DFT results

| Formula | Symmetry | Case | Method | Result |
|---|---|---|---|---|
| As8Te9 | R-3m, rhombohedral | negative charge carriers (e⁻) | HSE06 + SOC | Seebeck coefficient at 300 K and a carrier concentration of 1e+18 cm⁻³ -70 μV/K; Seebeck coefficient at 300 K and a carrier concentration of 1e+19 cm⁻³ -77 μV/K; Seebeck coefficient at 300 K and a carrier concentration of 1e+20 cm⁻³ -47 μV/K |
| Cs2Ba2(CO3)3 | I213 | - | HSE06 | theoretical band gap 6.42 eV |